{"formula": "CuGa15Si16O48", "sg": "P31m", "xc": "r2SCAN", "cell volume V (80 atoms) [Å³]": 910.4, "volume per atom [Å³]": 11.38}
{"formula": "Pt6Zn5Ge", "sg": "No. 71", "xc": "r2SCAN", "cell volume [Å³]": 345.4, "number of atoms in the cell": 24}
{"formula": "BaBiO3 (barium bismuthate)", "sg": "No. 2", "xc": "PBEsol", "unit cell volume [Å³]": 671.6, "number of formula units Z": 8}
{"formula": "PdAuSn4", "sg": "No. 123", "xc": "MACE-MPA-0 (machine-learned potential)", "volume of the unit cell [Å³]": 150.0, "number of atoms in the cell": 6}
{"formula": "CsLa2Y2Te5", "sg": "No. 194", "xc": "r2SCAN+rVV10", "unit cell volume (Z = 2) [Å³]": 693.0, "volume per atom [Å³]": 34.65}
{"formula": "vacancy-ordered double perovskite Rb2WCl6", "sg": "No. 225", "xc": "PET-OMAD-S (machine-learned potential)", "cell volume [Å³]": 954.5, "number of atoms in the cell": 36, "volume per atom [Å³]": 26.51}
{"formula": "Ti3Mo3Si5", "sg": "No. 8", "xc": "PBEsol", "cell volume V [Å³]": 368.9, "number of atoms in the cell": 22}
{"formula": "CaSe3", "sg": "No. 63", "xc": "PET-OMat-S+D3(BJ) (machine-learned potential)", "remark": "doubtful: it relaxed to a cell whose proportions differ from the given one's by over 8%", "volume of the unit cell [Å³]": 399.5, "number of formula units Z": 4}
{"formula": "LaPdAgSn2", "sg": "No. 129", "xc": "MACE-MPA-0 (machine-learned potential)", "cell volume V (10 atoms) [Å³]": 240.1, "volume per atom [Å³]": 24.01}
{"formula": "Cr8N", "sg": "No. 136", "xc": "PBEsol", "unit cell volume [Å³]": 191.6, "number of formula units Z": 2}
{"formula": "ZrNi2In3", "sg": "P6/mmm", "xc": "PBEsol", "unit cell volume (6 atoms) [Å³]": 108.3}
{"formula": "LiNi2F6", "sg": "No. 65", "xc": "r2SCAN+U", "cell volume (36 atoms) [Å³]": 373.0}
{"formula": "Pt3Zn3Sn2", "sg": "Pmm2", "xc": "PBE", "conventional cell volume (Z = 1) [Å³]": 142.4}
{"formula": "TiVC", "sg": "No. 166", "xc": "HSE06", "conventional cell volume (hexagonal axes, Z = 6) [Å³]": 212.0}
{"formula": "AlB6As7", "sg": "No. 146", "xc": "SCAN", "unit cell volume (hexagonal axes) [Å³]": 621.5, "number of formula units Z": 3, "volume per atom [Å³]": 14.80}
{"formula": "Ba2PbPoO6", "sg": "No. 12", "xc": "HSE06", "volume of the unit cell (Z = 2) [Å³]": 323.6, "volume per atom [Å³]": 16.18}
{"formula": "ordered Mg0.25Zn0.75O", "sg": "No. 8", "xc": "PBE", "conventional cell volume [Å³]": 196.8, "number of atoms in the cell": 16}
{"formula": "Cu2InSb2", "sg": "No. 164", "xc": "HSE06", "cell volume V (Z = 1) [Å³]": 111.3}
{"formula": "ScCrFeCoO6", "sg": "R3", "xc": "PET-OMat-S (machine-learned potential)", "conventional cell volume (hexagonal axes, Z = 3) [Å³]": 308.2}
{"formula": "Na2PtO3", "sg": "Fddd", "xc": "r2SCAN", "unit-cell volume [Å³]": 1067, "number of formula units Z": 16}
{"formula": "Pd2TeSe6", "sg": "No. 162", "xc": "TM", "unit-cell volume [Å³]": 192.3, "number of formula units Z": 1}
{"formula": "Sc3S4", "sg": "No. 12", "xc": "PET-OMat-S (machine-learned potential)", "unit cell volume [Å³]": 283.6, "number of atoms in the cell": 14}
{"formula": "CsKPdSe2", "sg": "No. 44", "xc": "LDA", "unit cell volume [Å³]": 279.2, "number of formula units Z": 2}
{"formula": "Ti (titanium)", "sg": "No. 139", "xc": "r2SCAN", "cell volume V (2 atoms) [Å³]": 34.44}